rVV10 run on claudetite I (As2O3) finished: cell volume V (20 atoms) = 316.4 Å³
PET-OMAD-S (machine-learned potential) run on In3AlAs2Sb2 (space group P3m1) finished: cell volume (8 atoms) = 238.9 Å³
HSE06+D3 run on POCl3 (space group Pmn21) (remark: doubtful: two programs disagree under rev-vdW-DF2) finished: cell volume V (10 atoms) = 299.2 Å³
MACE-MPA-0 (machine-learned potential) run on barium cadmium oxide (Ba4CdO5) (space group I4/m) finished: unit cell volume (20 atoms) = 403.8 Å³
r²SCAN run on barium copper sulfide (BaCu3S3) (space group Pm-3n) finished: cell volume V (14 atoms) = 270.3 Å³
SevenNet-0 (machine-learned potential) run on calcium platinum gold phosphide (Ca2PtAuP2) (space group P-6m2) finished: unit cell volume = 125.1 Å³, number of formula units Z = 1
r²SCAN run on hexagonal Mn3Sn (space group P63/mmc) finished: unit cell volume (8 atoms) = 132.0 Å³, volume per atom = 16.50 Å³
r2SCAN+rVV10 run on alpha-CO (space group P213) finished: unit cell volume (8 atoms) = 153.6 Å³
PET-OMat-S (machine-learned potential) run on Cs2InBiBrCl5 (space group I4mm) finished: unit cell volume = 787.4 Å³, number of formula units Z = 2
GGA-PBEsol run on red lead (Pb3O4) finished: volume of the unit cell (Z = 4) = 518.6 Å³
r²SCAN run on La4GeAsSe2 (space group P2/m) finished: conventional cell volume (8 atoms) = 236.7 Å³
optB88-vdW run on hafnium selenide (HfSe2) (space group R-3m) finished: unit cell volume (hexagonal axes, 9 atoms) = 234.9 Å³
r2SCAN+D3(BJ) run on Sr2SeH2 (space group I4/mmm) finished: unit cell volume (10 atoms) = 198.6 Å³
r²SCAN run on titanium aluminum antimonide (Ti4AlSb2) (space group I4/mcm) finished: volume of the unit cell (28 atoms) = 546.3 Å³
mBEEF run on gallium antimonide (GaSb) finished: cell volume V (8 atoms) = 233.8 Å³
PBE+U run on bismuth cobalt oxide (Bi3CoO6) (space group P1) finished: volume of the conventional unit cell (Z = 1) = 149.4 Å³
EAM (force field) run on intermetallic AlW7 (space group P4/mmm) finished: unit-cell volume (Z = 1) = 129.5 Å³
r2SCAN+rVV10 run on Li3YBi2 (space group P-3m1) finished: unit-cell volume = 134.2 Å³, number of atoms in the cell = 6
GGA-PBEsol run on Ca4Cu (space group Cmcm) finished: volume of the conventional unit cell = 669.0 Å³, number of formula units Z = 4
MACE-MPA-0 (machine-learned potential) run on yttrium copper oxide (Y2CuO4) (space group I4/mmm) finished: cell volume V = 178.4 Å³, number of formula units Z = 2, volume per atom = 12.74 Å³
GGA-PBEsol run on LiAgGa2S4 (space group I-4) finished: volume of the unit cell = 325.2 Å³, number of formula units Z = 2
GGA-PBE run on Mo2NP (space group P-6m2) finished: conventional cell volume = 48.93 Å³, number of formula units Z = 1, volume per atom = 12.23 Å³
PET-OMat-S (machine-learned potential) run on Sn4AsI2Br3 (space group C2/m) finished: conventional cell volume = 727.9 Å³, number of atoms in the cell = 20, volume per atom = 36.40 Å³
GGA-PBE run on BaSrHfTiO6 (space group P42/mmc) finished: unit cell volume = 272.0 Å³, number of formula units Z = 2